Calculated properties

According to HSE06, BaSrAgBi (space group F-43m) (at 2 GPa) has a theoretical band gap of 0.2 eV.

At the PET-OMAD-S+D3(BJ) (machine-learned potential) level, a sheet of ScBi2SbTe6 (space group Pm) (2 layers) shows a cleavage energy Ecl of 0.7 J m⁻².

According to M05-2X, BaZnS2O8 (space group P-3) has a theoretical largest eigenvalue gap in the neighborhood of the Fermi level of 10.70 eV and a theoretical energy separation between the highest filled and lowest empty states of 10.70 eV.

At the r²SCAN level, a neutral Ir-on-Ti antisite in TiIr5 (space group Cmmm) (36-atom cell) shows an electronic DOS in a window of about ±0.4 eV centered on the Fermi energy of 0.804 states/eV per atom.

According to HSE06 with spin–orbit coupling, conduction electrons in Ba2SrTe3 (space group P-3m1) has an absolute Seebeck coefficient S(T = 300 K) at doping level N = 1e+18 cm⁻³ of -483 μV/K, an absolute Seebeck coefficient S(T = 300 K) at doping level N = 1e+19 cm⁻³ of -288 μV/K, an absolute Seebeck coefficient S(T = 300 K) at doping level N = 1e+20 cm⁻³ of -115 μV/K and an absolute Seebeck coefficient S(T = 300 K) at doping level N = 1e+21 cm⁻³ of -28 μV/K.

According to r²SCAN, CaCu3Mn3O12Ru (10-10) (space group R-3) has a specific surface energy of 1.5 J m⁻².

According to HSE06, Se substituting for O (2-fold site) in Ba3CaGe2O8 (space group P-3m1) (1 in 16) has a theoretical largest eigenvalue gap in the neighborhood of the Fermi level of 4.901 eV and a theoretical energy separation between the highest filled and lowest empty states of 4.901 eV.

According to PBEsol, Al6P5As (space group C222) has a min. optical phonon freq. at Γ (imag. as negative) of 107.3 1/cm, an average ε∞ of 8.516, an isotropic average of the lattice thermal conductivity tensor at 300 K of 39.41 W m⁻¹ K⁻¹, an average κL at 300 K (isotopically pure) of 39.41 W m⁻¹ K⁻¹ and a long-wavelength refractive index n∞ averaged over polarisation directions of 2.918.

According to r²SCAN, AuBa2GeRh (space group P4/nmm) has an ε″ (interband, 3 eV) of 4.7 and an ε″ (interband, 5 eV) of 6.0.

According to r2SCAN+U, 9R-BaMnO3 (remark: without scattering by spins) has an a-axis lattice thermal conductivity κ_lat at 300 K (r2SCAN+U, phonon BTE) of 5.92 W m⁻¹ K⁻¹, a lattice thermal conductivity along the b axis at 300 K (BTE, r2SCAN+U) of 5.92 W m⁻¹ K⁻¹, a phonon thermal conductivity in the c direction at 300 K from the BTE with r2SCAN+U force constants of 7.12 W m⁻¹ K⁻¹, a r2SCAN+U Boltzmann-transport lattice thermal conductivity κl along the highest-κ direction at 300 K of 7.12 W m⁻¹ K⁻¹ and an orientation-averaged κph at 300 K with all elements monoisotopic (Boltzmann transport, r2SCAN with a Hubbard U correction) of 6.35 W m⁻¹ K⁻¹.

According to r²SCAN, Al3NiPdRhZr3 (space group P-6) has an avg. Im ε_inter for λ from 800 to 2500 nm of 32.

At the r2SCAN+U+rVV10 level, Cl3FMn2 (space group C2/m) shows an electron affinity EEA of the free-standing monolayer of 3.10 eV, a single-layer thickness (outermost atoms, center to center) of 3.76 angstrom, a stacking period per layer in the parent crystal of 6.24 angstrom and a closest atomic contact between neighboring layers of 3.51 angstrom.